DFT results

Within r2SCAN, titanium molybdenum telluride (Ti7Mo3Te16) (Cm) is found to have a unit cell volume (Z = 2) of 1350 Å³ and a volume per atom of 25.96 Å³.